DFT results

r2SCAN+D3(BJ) gives O substituting for N in Sr2N2I (C2/c) (1 in 12) a ΔE$_{sub}$ of -2.11 eV.
PBEsol predicts that Ge substituting for N in ZnCN$_{2}$ (C2) (1 in every 16 substituted) has a ΔE$_{sub}$ of 3.97 eV.
SevenNet-0 (machine-learned potential) gives Bi substituting for Li in rhombohedral LiNbO$_{3}$ (R3c) (1 in every 8 substituted) a ΔE$_{sub}$ of 3.85 eV.
r2SCAN gives Cr substituting for Re in Li2ReO3 (R-3c) (1 in 8) a ΔE$_{sub}$ of -3.45 eV.
HSE06+D3(BJ) gives B substituting for Sn in 1T-SnSe2 (P-3m1) (1 in 9) (remark: doubtful: it includes the strain energy of another functional's geometry) a ΔE$_{sub}$ of 3.01 eV.
rev-vdW-DF2 gives Al substituting for Ga (12-fold site) in SrCoGa$_{5}$ (P4/mmm) (1 in every 20 substituted) (remark: doubtful: it includes the strain energy of another functional's geometry) a ΔE$_{sub}$ of 0.30 eV.
r2SCAN+SOC gives Au substituting for Pt in La$_{2}$PtCu$_{3}$ (Fmmm) (1 in every 6 substituted) (remark: doubtful: it includes the strain energy of another functional's geometry) a ΔE$_{sub}$ of 0.50 eV.
HSE06 gives Hg substituting for Ag in chalcopyrite AgGaS$_{2}$ (I$\bar{4}$2d) (1 in every 8 substituted) (remark: doubtful: it includes the strain energy of another functional's geometry) a ΔE$_{sub}$ of 1.60 eV.